Calculated properties

Compound & Space group & Functional & Result \\
\hline
CsHg$_{2}$F$_{8}$ & Immm, orthorhombic & r2SCAN & zz component of the Cs electric-field-gradient tensor in its principal axis system 4.11 ×10²¹ V/m²; electric field gradient asymmetry η at the cesium nucleus 0.03; Cs quadrupolar coupling magnitude 0.341 MHz; highest NQR transition frequency for Cs 0.073 MHz \\
Ca$_{3}$CrTa$_{3}$N$_{8}$ & R-3m, rhombohedral & r2SCAN & zz component of the Ca electric-field-gradient tensor in its principal axis system -3.52 ×10²¹ V/m²; electric field gradient asymmetry η at the calcium nucleus 0.28; Ca quadrupolar coupling magnitude 3.47 MHz; highest NQR transition frequency for Ca 0.738 MHz; zz component of the Cr electric-field-gradient tensor in its principal axis system -1.08 ×10²¹ V/m²; electric field gradient asymmetry η at the chromium nucleus 0.14 \\
CePdAs & P6$_{3}$/mmc, hexagonal & r2SCAN & zz component of the As electric-field-gradient tensor in its principal axis system -8.08 ×10²¹ V/m²; electric field gradient asymmetry η at the arsenic nucleus 0.00; As quadrupolar coupling magnitude 60.8 MHz; highest NQR transition frequency for As 30.4 MHz \\
La$_{6}$Sb$_{3}$Te$_{2}$Se & C2/m, monoclinic & r²SCAN+rVV10 & zz component of the Te electric-field-gradient tensor in its principal axis system -2.49 ×10²¹ V/m²; electric field gradient asymmetry η at the tellurium nucleus 0.37; zz component of the Se electric-field-gradient tensor in its principal axis system 1.54 ×10²¹ V/m²; electric field gradient asymmetry η at the selenium nucleus 0.85 \\
ScAgGa4 & Immm & r2SCAN & zz component of the Sc electric-field-gradient tensor in its principal axis system -0.44 ×10²¹ V/m²; electric field gradient asymmetry η at the scandium nucleus 0.26; Sc quadrupolar coupling magnitude 2.32 MHz; highest NQR transition frequency for Sc 0.494 MHz; zz component of the Ag electric-field-gradient tensor in its principal axis system -3.69 ×10²¹ V/m²; electric field gradient asymmetry η at the silver nucleus 0.44 \\
Mg$_{3}$NiGa$_{3}$Ge$_{2}$ & P-62m, hexagonal & r2SCAN & zz component of the Ge electric-field-gradient tensor in its principal axis system -4.61 ×10²¹ V/m²; electric field gradient asymmetry η at the germanium nucleus 0.00; Ge quadrupolar coupling magnitude 21.8 MHz; highest NQR transition frequency for Ge 3.64 MHz \\
C$_{13}$H$_{17}$BrN$_{2}$O & P2$_{1}$, monoclinic & r²SCAN+rVV10 & zz component of the O electric-field-gradient tensor in its principal axis system 17.1 ×10²¹ V/m²; electric field gradient asymmetry η at the oxygen nucleus 0.86; O quadrupolar coupling magnitude 10.6 MHz; highest NQR transition frequency for O 2.86 MHz; zz component of the Br electric-field-gradient tensor in its principal axis system 5.93 ×10²¹ V/m²; electric field gradient asymmetry η at the bromine nucleus 0.59 \\
LaAu$_{4}$Al$_{8}$Si & P4mm, tetragonal & r2SCAN & zz component of the La electric-field-gradient tensor in its principal axis system 10.1 ×10²¹ V/m²; electric field gradient asymmetry η at the lanthanum nucleus 0.00; La quadrupolar coupling magnitude 50.4 MHz; highest NQR transition frequency for La 10.8 MHz; zz component of the Si electric-field-gradient tensor in its principal axis system -1.16 ×10²¹ V/m²; electric field gradient asymmetry η at the silicon nucleus 0.00 \\